DFT results

crystal  symmetry  theory  remark  E_form [eV per atom]
NaB₆C₆N₁₂H₃₀I  R3̄, rhombohedral  r²SCAN+rVV10  -  -0.28
ordered Zr₀.₅Ti₀.₅Se₃  Pm, monoclinic  r²SCAN+rVV10  doubtful: it includes the strain energy of another functional's geometry  -1.09